formula & space group & theory & T_m (DFT-corrected potential) [K] & enthalpy of fusion from a DFT-corrected potential [kJ/mol] & volume change on fusion from a machine-learning potential with DFT corrections [%] & experimental value \\
\hline
Sc₃Ge & Pnma & PET-OMat corrected by r2SCAN, by thermodynamic integration & 1283 & 39.2 & -0.10 & - \\
Y₂Te₃ & Fddd & PET-MAD corrected by r2SCAN, by thermodynamic integration & 1785 & 109.5 & 2.6 & melting point = 1525 °C \\
CeTiGe & I4/mmm & PET-OMat corrected by r2SCAN, by thermodynamic integration & 1690 & 75.0 & -1.4 & - \\